DFT results

Fe₃Ni₄Al (space group I4/mmm) was studied in r2SCAN meta-GGA, where its bulk modulus equals 185 GPa.
Within PET-MAD-S 1.6 (machine-learned potential), CdPb₃SSeTe₂ (space group Cm) is found to have a bulk modulus of 29 GPa.